DFT results

AlZn2Ta (P4/mmm, no. 123) by r2SCAN+SOC → unit-cell volume 59.59 Å³, number of atoms in the cell 4, volume per atom 14.90 Å³
Pd5C3Bi (C2, no. 5) by r²SCAN → unit-cell volume (144 atoms) 2065 Å³, volume per atom 14.34 Å³
Mg2CuSe6 (P21/c, no. 14) by r2SCAN+rVV10 → unit-cell volume (Z = 2) 384.7 Å³, volume per atom 21.37 Å³
CaO2 (I4/mmm, no. 139) by MACE-MPA-0 (machine-learned potential) → unit-cell volume (6 atoms) 76.90 Å³, volume per atom 12.82 Å³